At the r2SCAN+rVV10 with HSE06 band edges level, O on the N site ($\mathrm{O_{N}}$) in monoclinic C$_8$H$_8$Cu$_2$N$_8$ (space group #14) (Wyckoff position 4e at (0.06, 0.2, 0.72)) shows a transition level above valence band (+1/0) of 2.39 eV, a transition level below conduction band (+1/0) of 1.70 eV, a transition level above valence band (0/-1) of 3.90 eV and a transition level below conduction band (0/-1) of 0.19 eV. At the DFT-r2SCAN level, the (103) surface of CeCu2Ge2 (space group I4/mmm) (ending in Cu over Ge) shows a tensile surface stress averaged over directions of 0.6 N/m. At the r2SCAN+U level, Co2AlO4 (space group Imma) shows an energy above hull of 0.0 meV/atom and a density of 5.23 g/cm³. According to PET-OMat-S (machine-learned potential), CaPdSn4 (space group Cmcm) has a shear modulus (Hill average) of 6.09 GPa, a Young's modulus (Hill average) of 17.60 GPa, a Poisson's ratio (Hill average) of 0.445, a longitudinal speed of sound in a polycrystal of 3.022 km/s, a transverse speed of sound in a polycrystal of 0.953 km/s and an elastic Debye temperature of 109.6 K. According to DFT-r2SCAN, orthorhombic Ba$_2$NiRhSn$_4$ (space group #38) has a wavelength (dip in reflectance) of 610 nm and a reflectance (dip in reflectance) of 40 %. According to DFT-HSE06, monoclinic Ca$_5$Ge$_2$N$_6$ (space group #12) has a computed least direct gap of 3.39 eV. At the DSH level, Na2AgTlF6 (space group R3) shows a computed widest gap near the Fermi level of 6.204 eV and a computed gap between filled and empty levels of 6.204 eV. According to PBEsol, with HSE06's band energies, Ag2BeGeS4 (space group I-4) has an acoustic phonons' share of the holes' resistance, to the nearest 5% of 5 %, a momentum relaxation time of holes of 13 fs, a hole mobility along c, where the crystal is tetragonal, trigonal or hexagonal of 22 cm²/(V s), a hole mobility from full matrix elements, along the best axis of 22 cm²/(V s), a size of the Seebeck coefficient with 10¹⁸ holes per cm³, by that model of 570 μV/K and a holes' density-of-states mass on HSE06's bands of 1.96 mₑ. According to DFT-r2SCAN, orthorhombic Sc$_2$TiCo$_3$ (space group #65) has a mean Bader basin volume (Sc) of 10.5 Å³, a mean Bader basin volume (Ti) of 10.5 Å³ and a mean Bader basin volume (Co) of 18.9 Å³. According to vdW-DF3-opt1, a (010)-oriented slab of Sr$_2$Zn$_3$O$_5$ (ca. 8 Å thick, in the ordered crystal's own setting) has an ionization energy of 4.67 eV. At the r2SCAN+rVV10 level, orthorhombic CsGdMnS$_3$ (space group #63) shows a volume of 27.7 Å³ per atom. According to DFT-r2SCAN, the C–Sr complex ($\mathrm{C_{O}}$–$\mathrm{Sr_{Zr}}$) in monoclinic zirconia (remark: the host may rearrange around C_O(+4)) has a binding energy (positive if they attract) (C_O(+4) + Sr_Zr(-2) → C_O–Sr_Zr(+2)) of 2.29 eV. According to HSE06 with spin–orbit coupling, holes in C4H6AgN3O3S (space group P-1) (remark: The holes are so heavy that they may hop rather than move in bands, which the calculation assumes) has a highest power factor over relaxation time (300 K) of 6.6 ×10¹⁰ W/(m K² s), a highest power factor over relaxation time (600 K) of 7.3 ×10¹⁰ W/(m K² s) and a highest power factor over relaxation time (900 K) of 6.5 ×10¹⁰ W/(m K² s). At the r2SCAN and r2SCAN+rVV10 level, SrCl2·2H2O (space group C2/c) shows an electronic permittivity of 2.72, an ionic permittivity of 3.98, a refractive index of 1.65, a birefringence of 0.066, a reflectance below the gap of 0.060 and an electronic polarisability of 10.2 Å³ per formula unit. Measurements on it find a refractive index of 1.594 (at 589 nm). According to r2SCANh, tetragonal SrCaAuBi (space group #129) has a formation energy of -0.97 eV per atom. At the r2SCAN+rVV10 level, orthorhombic TiGeTe$_4$ (space group #36) shows a band centre from the valence band top (filled shells, Te 5s) of -11.32 eV, an electrons per atom (filled shells, Te 5p) of 4.2 and a band centre from the valence band top (filled shells, Te 5p) of -2.97 eV. At the r2SCAN with spin–orbit coupling level, monoclinic Rb$_2$(NH$_3$)$_2$C$_2$ (space group #12) shows a valence spin splitting of 0.00 meV, a valence spin splitting coefficient α of 0.00 eV Å, a conduction spin splitting of 0.00 meV and a conduction spin splitting coefficient α of 0.00 eV Å. At the DFT-HSE06 level, monoclinic Ca$_2$MnPtO$_6$ (space group #12) shows a sizes of the largest moments within atomic spheres (Mn) of 2.66 μB. According to r2SCAN+rVV10, KAg2RhCl6 (space group R-3) has a nearest neighbours (Rh–Cl) of 2.35 Å, a nearest neighbours (Ag–Cl) of 2.65 Å and a nearest neighbours (K–Cl) of 3.09 Å. According to r2SCAN+D3(BJ), monoclinic CCl$_3$F$_3$Si (space group #12) has an electron effective mass of 2.10 electron masses. According to DFT-r2SCAN, orthorhombic Tb$_3$WB$_7$ (space group #63) has a mean interband ε2 from 800 to 2500 nm of 25. According to DFT-r2SCAN, monoclinic CoZn$_2$In (space group #4) has a formation energy of -0.03 eV per atom. At the DFT-r2SCAN level, the (110) surface of Y3AlO6 (space group Cmc21) shows a surface semilocal electron affinity of 0.36 eV and a surface semilocal ionisation energy of 5.47 eV. At the r2SCAN+rVV10 level, non-crystalline SiNH (atomic ratio Si:N:H = 77:11:12, 2.251 g/cc) (remark: a learned potential made the glass) shows a Cahill-Pohl minimum thermal conductivity at 300 K of 1.1 W/(m K), a Cahill-Pohl minimum thermal conductivity at high temperature of 1.4 W/(m K), a longitudinal speed of sound of 7.49 km/s and a transverse speed of sound of 4.36 km/s. At the DFT-r2SCAN level, Mg5ZrAu6 (space group Immm) shows an interband ε2 (0.5 eV) of 120, an interband ε2 (0.75 eV) of 72, an interband ε2 (1 eV) of 56, an interband ε2 (1.25 eV) of 40, an interband ε2 (1.5 eV) of 27 and an interband ε2 (2 eV) of 16. At the ADP (force field) level, rhombohedral TaCu (space group #166) (remark: doubtful: it relaxed to a cell whose proportions differ from the given one's by over 8%; without LO-TO splitting) shows a highest zone-center phonon of 264 cm⁻¹. According to r2SCAN+rVV10, orthorhombic C$_6$H$_8$MnN$_{10}$O$_2$ (space group #41) has a mean phonon frequency (Mn) of 183 cm-1, a mean phonon frequency (C) of 899 cm-1, a mean phonon frequency (O) of 503 cm-1, a mean phonon frequency (N) of 724 cm-1 and a mean phonon frequency (H) of 1659 cm-1. At the r2SCAN+U level, rhombohedral TaVF$_6$ (space group #166) shows a sizes of spin moments (with spin-orbit coupling, Ta) of 0.35 μB, a sizes of spin moments (with spin-orbit coupling, V) of 2.25 μB and a net spin moment (with spin-orbit coupling) of 2.04 μB per formula unit. According to r2SCAN+rVV10, a film of hexagonal BN(0001) on CaMg$_2$Sb$_2$(10-11) has a work of separation of 0.298 J/m², a shortest distance across of 2.90 Å and an interface dipole of -0.574 eV. According to DFT-r2SCAN, Hf5Fe3 (space group P4/mmm) has a states at the Fermi level per eV per atom of its element (Hf 5d) of 0.62 and a states at the Fermi level per eV per atom of its element (Fe 3d) of 0.43. According to DFT-PBEsol, PdAu4 (space group Immm) has a volume of 16.5 Å³ per atom. At the DFT-HSE06 level, BaLaIn2 (space group P4/mmm) shows a lowest optical phonon at the zone centre (negative if imaginary) of 63.53 cm⁻¹.